Computed values

r2SCAN gives Sr₆IrO (P3̄1m) (at the lattice parameters of Ba₆IrO) a mean distance to the nearest neighbour of 2.776 Å and a mean distance from the Sr site to its 2 nearest neighbours of 2.840 Å.

r2SCAN+rVV10 gives BaAl₂S₄ (Cccm) a rms displacement along one axis at 0 K (Ba) of 0.042 Å, a rms displacement along one axis at 0 K (Al) of 0.053 Å and a rms displacement along one axis at 0 K (S) of 0.054 Å.

r2SCAN shifted to the HSE06 gap predicts that hexagonal La(OH)₃ (P6₃/m) has an onset of direct absorption at 1 per μm of 5.46 eV, a theoretical onset above band gap of 0.05 eV, an onset of direct absorption at 10 per μm of 6.81 eV, a direct absorption at 589 nm of 0.00 per μm and an efficiency of an ideal solar cell 0.5 μm thick by direct absorption of 0.0 %.

r2SCAN gives Cu4MgNb2Te8 (C2) a formation energy of -0.4 eV per atom.